DFT results

## orthorhombic NiAl$_2$O$_4$ in Imma, #74, Ni(2p) photoemission peak, reference: NiAl, in space group 221
r²SCAN results
core-level binding energy shift due to initial-state effects: 0.05 eV

## tetragonal NaCaVF$_6$ in P4$_2$nm, #102, Ca(2p) photoemission peak, reference: calcium, in space group 225
r²SCAN results
core-level binding energy shift due to initial-state effects: -2.99 eV